Computed values

Zr2Ru3OsSi2 (Pn-3m, no. 224) by r2SCAN -> unit cell volume 237.1 Å³, number of formula units Z 2
Ge5S3Se2 (Imm2, no. 44) by PBE -> unit cell volume 433.5 Å³, number of formula units Z 2
Nb2VSi2 (P4/mbm, no. 127) by PBEsol -> unit cell volume 147.5 Å³, number of atoms in the cell 10, volume per atom 14.75 Å³
cubic SrF2 by PBE -> unit cell volume 200.7 Å³, number of formula units Z 4